DFT (PBEsol) run on monoclinic HgCd3S4 (Cm, monoclinic) finished: polycrystalline shear modulus in the Voigt-Reuss-Hill approximation = 16.74 GPa, Young's modulus (Voigt–Reuss–Hill average) = 46.03 GPa, maximum zone-centre vibrational frequency of the computational cell = 294.6 cm-1, enthalpy of mixing ΔH_mix from the P63mc end members CdS and HgS = 2.014 meV per atom, isotropic Poisson ratio (VRH) = 0.374, aggregate compressional wave velocity VP = 3.883 km/s
PET-OMAD-S (machine-learned potential) run on rhombohedral Al2ScBiN4 (R-3m, rhombohedral) finished: polycrystalline shear modulus in the Voigt-Reuss-Hill approximation = 117.4 GPa, Young's modulus (Voigt–Reuss–Hill average) = 295.2 GPa, C11 = 363.5 GPa, C12 = 130.8 GPa, C13 = 109.3 GPa, C33 = 402.4 GPa
PBE+D3(BJ) run on rock-salt rubidium chloride finished: polycrystalline shear modulus in the Voigt-Reuss-Hill approximation = 8.44 GPa, Young's modulus (Voigt–Reuss–Hill average) = 21.62 GPa, C11 = 40.29 GPa, C12 = 4.59 GPa, C44 = 4.84 GPa [measured: shear modulus 7.5 GPa (cubic, 293 K, polycrystalline average calculated from single-crystal elastic data), Young's modulus 21 GPa (cubic, polycrystal, 293 K), C11 37.4 GPa (single crystal, 295.75 K, Brillouin scattering), C12 6.15 GPa (NaCl structure, single crystal, 298 K, adiabatic, ultrasonic), C44 4.753 GPa (NaCl type, single crystal, 298 K, adiabatic)]
PET-MAD-S 1.6 (machine-learned potential) run on orthorhombic MoTiSi2 (Pmc2_1, orthorhombic) finished: polycrystalline shear modulus in the Voigt-Reuss-Hill approximation = 100.9 GPa, Young's modulus (Voigt–Reuss–Hill average) = 255.4 GPa